Task: estimate the r²SCAN with HSE06 band edges result for O vacancy in SrGa2O4 (space group P21) (site 2a at 0.43 0.17 0.26) (remark: further charges may be stable).
Answer: E_ZPL (hole capture, initial charge +1) 2.70 eV and d_FC (hole capture, initial charge state +1) 2.23 eV

Q: What does r²SCAN+rVV10 with HSE06 band edges give for Sn_As in InAsSe₃ (space group Cmc2₁, orthorhombic) (remark: further charges may be stable)?
A: The E_ZPL (hole capture, initial charge -1) is 0.64 eV, the d_FC (hole capture, initial charge state -1) is 0.21 eV, the average phonon energy for hole capture in charge state -1 is 17 meV, the lower-bound Huang-Rhys factor for capture of a hole by the defect with charge -1 is 12.0, the ΔE_b (classical, nonradiative hole capture, q = -1) is 0.23 eV and the photoluminescence peak energy for radiative recombination of a valence-band hole with the defect in charge state -1 is 0.43 eV.